Q: What does r²SCAN+U give for Na₄Cr₃VO₈ (space group R3̄m)?
A: The mh (∥ ab) is 3.9 m_e and the mh* along c is 32 m_e.

Q: What does r²SCAN+rVV10 give for C₈H₁₆Au₂N₈Zn (space group C2/m)?
A: The mh* along c is 0.16 m_e, the hole effective mass perpendicular to the bc plane is 9.9 m_e and the hole mass along the b-axis is 33 m_e.

Task: estimate the r²SCAN+U+rVV10 result for NaIn₃Cr₂Cl₉ (space group C2/m).
Answer: hole effective mass along [101̄] 0.59 m_e, hole mass along the b-axis 4.2 m_e and effective hole mass 20° away from the [101] direction 5.0 m_e

Q: What does r²SCAN+U+rVV10 give for CsKNi₂Cl₈ (space group R3̄)?
A: The mh (∥ ab) is 4.8 m_e and the mh* along c is 17 m_e.

Q: What does r2SCAN give for KBi(SO₄)Cl₂ (space group P2₁2₁2₁)?
A: The mh* along c is 2.7 m_e, the hole mass along the b-axis is 4.1 m_e and the effective mass of holes in the a direction is 7.5 m_e.

Task: estimate the r2SCAN result for Ca₂InGaF₈ (space group P2/m).
Answer: hole effective mass mh* at 3° from [001] 1.4 m_e, hole mass along the b-axis 2.1 m_e and mh at 3° to the (100) plane normal 15 m_e

Q: What does r2SCAN give for YNb3Se6 (space group P63/mcm)?
A: The mh (∥ ab) is 0.64 m_e and the mh* along c is 0.47 m_e.

Q: What does r²SCAN+U+rVV10 give for CrF4 (space group C2/c)?
A: The effective mass of holes in the a direction is 22 m_e and the hole mass along the b-axis is 36 m_e.

Q: What does r²SCAN+U give for MnInMoF6 (space group P-31c)?
A: The mh (∥ ab) is 3.0 m_e and the mh* along c is 4.0 m_e.

Task: estimate the r2SCAN result for CeRuS₃ (space group Pnma).
Answer: hole mass along the b-axis 1.2 m_e, effective mass of holes in the a direction 2.0 m_e and mh* along c 2.6 m_e

Q: What does r²SCAN+rVV10 give for Y2MoTe3O12 (space group Pnma)?
A: The hole mass along the b-axis is 1.5 m_e, the mh* along c is 6.3 m_e and the effective mass of holes in the a direction is 14 m_e.

Task: estimate the r²SCAN+rVV10 result for C₁₀H₁₈CuN₄O₁₄P₄ (space group P1̄).
Answer: effective hole mass 19° away from the [11̄1̄] direction 7.2 m_e and effective hole mass 10° away from the [011̄] direction 12 m_e

Task: estimate the r²SCAN+U result for InGa2MoO6 (space group C2/c).
Answer: mh at 5° to the (001) plane normal 1.5 m_e, hole effective mass at 5 degrees from the crystallographic a direction 7.6 m_e and hole mass along the b-axis 9.6 m_e

Task: estimate the r²SCAN+rVV10 result for K₂ZrBr₂Cl₄ (space group C2/m).
Answer: mh at 6° to the (100) plane normal 2.4 m_e, hole effective mass mh* at 6° from [001] 5.4 m_e and hole mass along the b-axis 5.9 m_e

Task: estimate the r2SCAN result for Zn3In2O6 (space group P1).
Answer: hole effective mass at 21 degrees from the crystallographic a direction 1.5 m_e, effective hole mass 20° away from the [110] direction 1.6 m_e and out-of-plane hole effective mass (⊥ ab) 12 m_e

Task: estimate the r²SCAN+U result for K₂Ni(SO₄)₂·6H₂O (space group P2₁/c).
Answer: hole effective mass at 12 degrees from the crystallographic a direction 5.0 m_e and mh at 12° to the (001) plane normal 12 m_e